Within RS-DDH, Hg2Li2RbCsTe4 [Cmm2] is found to have a computed VBM–CBM gap of 2.80 eV. I-Cu2WS4 [I-42m] was studied in rVV10, where its softest optical mode frequency at q = 0 (negative if unstable) equals 88.51 cm-1. Within r2SCAN+rVV10, Cs2CdSnCl6 [Fm-3m] is found to have a per-atom electron population of the occupied Cs(5p) states of 6.0, a band center ε_5p − E_VBM of occupied Cs states of -7.78 eV, a per-atom electron population of the occupied Cd(4d) states of 10, a band center ε_4d − E_VBM of occupied Cd states of -8.18 eV, a per-atom electron population of the occupied Sn(5s) states of 1.9 and a band center ε_5s − E_VBM of occupied Sn states of -4.78 eV. Os3FeRe4 [P-6m2] was studied in r²SCAN, where its elastic shear modulus equals 198 GPa and its Young's modulus E equals 505 GPa. CdZn2O3 [R3m] was studied in r2SCAN+rVV10, where its ΔEf equals -1.46 eV/atom. BiMg3N [Pm-3m] (at 300 kelvin) was studied in r²SCAN, where its frequency below which phonons contribute 50% of κL equals 62 cm-1 and its frequency below which phonons contribute 90% of κL equals 283 cm-1. Within r2SCAN+rVV10, Sr2TlNaCl6 [R3] is found to have a me* in the ab plane of 1.2 m_0 and a c-axis electron effective mass of 1.1 m_0. Measurements on ZnS (phase not stated) find a defect level above the valence band of 1.15 eV (for Cu, singly charged activator (acceptor), optical) and a defect level above the valence band of 1250 meV (for Cu, acceptor). Cu_Zn in 15R-ZnS (Wyckoff site 3a, x = 0, y = 0, z = 0) was studied in HSE, where its (0/−) level relative to the valence band maximum equals 1.08 eV and its (0/−) level's depth below the conduction band minimum equals 2.34 eV. C8H8Br2N2OSTe [P-1] was studied in r2SCAN+rVV10 shifted to the HSE06 gap, where its n∞ equals 2.07, its ion-clamped dielectric constant equals 4.30, its index of refraction at 589 nm equals 2.39, its long-wavelength birefringence equals 0.593, its birefringence at 589 nm equals 1.049 and its lowest photon energy with direct absorption coefficient α_dir ≥ 1 μm⁻¹ equals 2.38 eV. AlNi4Ca2Ge3 [P-4m2] was studied in r²SCAN, where its ΔEf equals -0.54 eV/atom. InCd2CuS4 [I-42m] was studied in r²SCAN, where its static dielectric constant equals 10.5. TiZnBi [I4/mmm] (+3.6% shear strain between [110] and [001]) was studied in HSE, where its softest optical mode frequency at q = 0 (negative if unstable) equals 67.39 cm-1. Ag(111) in contact with WO3(010) was studied in r2SCAN+rVV10 with HSE06 band edges, where its electron injection barrier equals 0.128 eV. Ca on La's site in amorphous La2Si2O7 was studied in HSE (remark: this method failed its lab check; a learned potential made the glass; the carrier often lies away from the defect), where its σ[ε(0/-1)] over sites, level referenced to the VBM equals 0.24 eV. Within r2SCAN+rVV10, K5Rb3Br8 [R-3m] is found to have an electric field gradient (EFG) Vzz at rubidium nuclei of -0.63 ×10²¹ V/m², a ηQ(Rb) of 0.98, a modulus of the rubidium nuclear quadrupole coupling e²Qq/h of 2.05 MHz and a highest nuclear quadrupole resonance frequency of rubidium of 1.18 MHz. ZrPtAl [P-62m] was studied in r²SCAN, where its critical temperature Tc (Coulomb pseudopotential μ* = 0.10) equals 2.3 K and its critical temperature Tc (Coulomb pseudopotential μ* = 0.16) equals 0.85 K. Within PET-MAD-S 1.6+D3(BJ) (machine-learned potential), Hg2Cd3S2Te3 [Imm2] is found to have a bulk modulus B of 47 GPa. Within PET-OMAD-S (machine-learned potential), CsCl-type LuPd [Pm-3m] is found to have a polycrystalline longitudinal sound velocity of 3.512 km/s, a shear sound speed (polycrystalline) of 1.702 km/s and an elastic Debye temperature θD of 211.3 K. Neutral V_Pt in PtPdCaGe2 [I-4m2] (25-atom supercell, referenced to the pure elements) was studied in GGA-PBEsol, where its ΔEf equals 1.37 eV. Within r²SCAN, Ag2HfTeO6 [P-31c] is found to have a mass density of 7.42 g/cm^3, an energy relative to competing phases of 62 meV/atom and an E_coh per atom of 4.70 eV/atom. Within vdW-DF2, TlMnAsI6 [P312] is found to have a maximum local spin moment of 4.231 Bohr magnetons. Within r²SCAN, the (10-11) surface plane of CoZr3 [P-3m1] is found to have an E_surf of 1.47 J m⁻². Nb0.8Ta0.2O2.5 on GaN was studied in r2SCAN with hybrid band edges (remark: a learned potential made the glass), where its valence band offset (barrier for holes from GaN into Nb0.8Ta0.2O2.5) equals 1.173 eV. Within r²SCAN, V5Mn6Ge [Cmmm] is found to have a spontaneous magnetization of 0.37 T and a spin polarisation at the Fermi level of 64 %. Ta2Sb2S7 [Imm2] was studied in r2SCAN+rVV10 shifted to the HSE06 gap, where its n∞ equals 3.51, its ion-clamped dielectric constant equals 12.3, its index of refraction at 589 nm equals 3.41, its long-wavelength birefringence equals 0.619, its birefringence at 589 nm equals 2.075 and its lowest photon energy with direct absorption coefficient α_dir ≥ 1 μm⁻¹ equals 1.01 eV. Within r2SCAN+rVV10, InSbTe3 [P21/m] is found to have a ΔEf of -0.26 eV/atom. CaGa3CmO7 [P21] was studied in r²SCAN, where its magnitude of the Cm spin magnetic moment with spin-orbit coupling equals 6.24 Bohr magnetons. PbCsAsO4 [P21/m] was studied in r²SCAN, where its volume per atom equals 21.2 Å3/atom. Within r²SCAN, GaPO2S2 [C2] (remark: signs depend on the cell's orientation) is found to have an electrooptic constant r52 of 0.74 pm/V and an electrooptic constant r63 of 0.32 pm/V. Within DFT-LDA, a 2D slab of ZnSnSSe [P3m1] (1L) is found to have a CBM effective mass of 0.48 m_0. FeIr2 [I4/mmm] was studied in r²SCAN, where its volume scaling exponent of the magnetic moment equals 1.17 and its bulk modulus under hydrostatic loading equals 277 GPa. Within r²SCAN, HfNi12Zn3 [P4/mmm] is found to have an average net Bader charge per Hf atom of 1.59 e, an average net Bader charge per Ni atom of -0.21 e and an average net Bader charge per Zn atom of 0.31 e.